DFT results

r2SCAN+rVV10 run on orthorhombic Ca5Al2Sb6 (No. 55) finished: heat of formation = -0.95 eV/atom